DFT results

| Crystal | Functional | Valence offset (film less substrate) [eV] | Conduction offset (film less substrate) [eV] |
|---|---|---|---|
| I-42d CuGaTe2(110) on P-3m1 CaMg2Sb2(10-11) | r2SCAN+rVV10 with HSE06 band edges | -0.124 | -0.0989 |
| cubic ZnTe(100)/rhombohedral CuCrO2(1-102) | r2SCAN+rVV10 with HSE06 band edges | 1.18 | -0.0480 |
| cubic ZnS(110)/tetragonal AgGaS2(101) | r2SCAN+rVV10 with HSE06 band edges | -0.424 | 0.709 |
| cubic MgRh2O4(111)/trigonal HfS2(0001) | r2SCAN+rVV10 with HSE06 band edges | 0.39 | 1.66 |